Calculated properties

AgAl in I41/amd
functional: PBEsol
lowest optical phonon at the zone centre (negative if imaginary): 103.8 cm⁻¹
mean linear thermal expansion coefficient at 300 K: 20.49 10⁻⁶/K
thermal expansion coefficient across the c axis at 300 K: 17.43 10⁻⁶/K
thermal expansion coefficient along the c axis at 300 K: 26.61 10⁻⁶/K
mean Grüneisen parameter at 300 K: 2.579
heat capacity at constant pressure at 300 K: 50.16 J/(mol K)